DFT results

With HSE06, we obtain for a substitutional chromium impurity at the tantalum site in amorphous Ta2O5 (remark: this method missed its lab check; a learned potential made the glass; often inside a band) a site-to-site standard deviation of the vertical transition level (0 → +1) relative to the valence band maximum of 0.22 eV and a site-to-site standard deviation of the vertical transition level (-2 → -3) relative to the valence band maximum of 0.10 eV. With HSE06, we obtain for interstitial N in amorphous Sc2O3 (remark: this method missed its lab check; a learned potential made the glass) a site-to-site standard deviation of the vertical transition level (+1 → 0) relative to the valence band maximum of 0.46 eV, a site-to-site standard deviation of the vertical transition level (0 → +1) relative to the valence band maximum of 0.37 eV, a site-to-site standard deviation of the vertical transition level (0 → -1) relative to the valence band maximum of 0.36 eV, a site-to-site standard deviation of the vertical transition level (-1 → 0) relative to the valence band maximum of 0.23 eV, a site-to-site standard deviation of the vertical transition level (-2 → -1) relative to the valence band maximum of 0.18 eV and a site-to-site standard deviation of the vertical transition level (-2 → -3) relative to the valence band maximum of 0.26 eV. Calculations on electrons trapped by the film itself in amorphous Al2O3 with HSE06 (remark: this method missed its lab check; a learned potential made the glass) yield a site-to-site standard deviation of the vertical transition level (-1 → 0) relative to the valence band maximum of 0.42 eV and a site-to-site standard deviation of the vertical transition level (-2 → -1) relative to the valence band maximum of 0.30 eV. With HSE06, we obtain for a substitutional zinc impurity at the germanium site in amorphous GeO2 (remark: this method missed its lab check; a learned potential made the glass; only 3 of 6 sites gave a value) a site-to-site standard deviation of the vertical transition level (-1 → 0) relative to the valence band maximum of 0.03 eV. Calculations on platinum at an interstitial site in amorphous Si3N4 with HSE06 (remark: this method missed its lab check in oxides; a learned potential made the glass; often inside a band) yield a site-to-site standard deviation of the vertical transition level (+1 → +2) relative to the valence band maximum of 0.14 eV.